Computed values

tetragonal Ca2Rh3AlSi4 (#115) by r2SCAN meta-GGA => cell volume V 169.4 Å³, number of formula units Z 1, volume per atom 16.94 Å³
orthorhombic Pd3CoPtNi7 (#25) by PET-OMat-S (machine-learned potential) => cell volume V 149.4 Å³, number of atoms in the cell 12, volume per atom 12.45 Å³
AgAlSnS4 (I-4) by HISS => cell volume V (Z = 2) 338.4 Å³
orthorhombic TlHo3Te2 (#71) by r2SCAN+rVV10 => cell volume V (Z = 2) 341.8 Å³, volume per atom 28.48 Å³